r2SCAN predicts that the As 3d photoelectron line of ordered In0.875Al0.125As (F-43m) (reference: arsenic, in space group 166) has a binding energy from the valence band top of 40.14 eV, a binding energy shift of -1.56 eV, an initial state part of the shift of -1.77 eV and a screening part of the shift of 0.21 eV. r2SCAN gives the O 1s photoelectron line of Bi12GeO20 (I23) (reference: IrO2, in space group 136) a binding energy from the valence band top of 528.05 eV, a binding energy shift of -1.95 eV, an initial state part of the shift of -2.84 eV and a screening part of the shift of 0.88 eV. HSE06 gives the Bi 4f7/2 photoelectron line of bismuth oxysulphide (Pnnm) a binding energy from the valence band top of 156.05 eV. HSE06 gives the In 3d5/2 photoelectron line of A-site-ordered spinel CuInCr4S8 a binding energy from the valence band top of 441.64 eV. r2SCAN gives the Na 1s photoelectron line of NaCaVF6 (P42nm) (reference: sodium, in space group 229) a binding energy from the valence band top of 1071.79 eV, a binding energy shift of -0.01 eV, an initial state part of the shift of -3.15 eV and a screening part of the shift of 3.14 eV.